SrTa2O6 (Amm2)
functional: r2SCAN
shear modulus: 95 GPa
tensile modulus: 240 GPa